First-principles data

formula & space group & functional & r2SCAN electronic dielectric constant \\
\hline
tetragonal CsLi2PSe4 & I-42m & r2SCAN & 4.44 \\
full-Heusler Fe2TiSi & - & r2SCAN & 25.49 \\
tetragonal MgHfN2 & I41/amd & r2SCAN & 7.44 \\
orthorhombic NbVO5 & Pnma & r2SCAN & 4.83 \\